Calculated properties

With Boltzmann equation in the hybrid HSE06, we obtain for hexagonal InMnO3 [P6_3cm] (remark: without scattering by spins) a κL,max/κL,min (HSE06, 300 K) of 1.44, a lowest principal lattice thermal conductivity κ_lat at room temperature with the HSE06 hybrid functional of 4.55 W/m-K and a mean phonon thermal conductivity at room temperature from Boltzmann transport with the HSE06 hybrid functional of 5.22 W/m-K.